Simulation summary

When PbGeO3 (R32) is calculated with MACE-MPA-0+D3(BJ) (machine-learned potential), the unit-cell volume (hexagonal axes, Z = 6) is 391.7 Å³. We ran DFT-PBEsol on ZrCu2SiO6 (R3) and found that its unit-cell volume (hexagonal axes) is 297.7 Å³ and its number of atoms in the cell is 30. We ran DFT-r2SCAN on Y2Si5 (P4/mmm) and found that its unit-cell volume is 139.7 Å³, its number of atoms in the cell is 7 and its volume per atom is 19.95 Å³. When InPd5Se2 (I4/mmm) is calculated with r2SCAN+rVV10, the unit-cell volume is 289.8 Å³ and the number of formula units Z is 2. We ran PET-OMat-S (machine-learned potential) on YPtGe3 (I4mm) and found that its unit-cell volume is 198.8 Å³, its number of formula units Z is 2 and its volume per atom is 19.88 Å³. We ran DFT-PBEsol on AlGaAsSb (P3m1) and found that its unit-cell volume is 205.8 Å³ and its number of atoms in the cell is 8. When Co9In2Ga8 (I4/mmm) is calculated with DFT-r2SCAN, the unit-cell volume (38 atoms) is 482.2 Å³. We ran r2SCAN+rVV10 on Sn6Li5 (Immm) and found that its unit-cell volume is 463.8 Å³ and its number of formula units Z is 2. We ran PBE+D3(BJ) on PbNaAs (P4/nmm) and found that its unit-cell volume (Z = 2) is 177.1 Å³ and its volume per atom is 29.52 Å³. When Cu4Ce3Si4 (Immm) is calculated with DFT-r2SCAN, the unit-cell volume is 407.4 Å³, the number of atoms in the cell is 22 and the volume per atom is 18.52 Å³. We ran r2SCAN+D3(BJ)+SOC on GaInTe3 (Cmc2_1) and found that its unit-cell volume is 645.5 Å³ and its number of atoms in the cell is 20. When TlKCl4 (I4_1/a) is calculated with PET-MAD-S 1.6 (machine-learned potential), the unit-cell volume is 739.5 Å³ and the number of atoms in the cell is 24.